First-principles data

DFT (LDA) run on B4 zinc(II) oxide finished: unit cell volume = 45.49 Å³, number of formula units Z = 2, volume per atom = 11.37 Å³
LAK run on AlPd₃ in Pm3̄m, no. 221 finished: unit cell volume (Z = 1) = 62.16 Å³
DFT (LDA) run on MnP-type nickel monogermanide finished: cell volume = 101.3 Å³, number of atoms in the cell = 8
SevenNet-0 (machine-learned potential) run on Ga3Al2As2Sb3 in R3m finished: unit-cell volume (hexagonal axes) = 817.1 Å³, number of atoms in the cell = 30, volume per atom = 27.24 Å³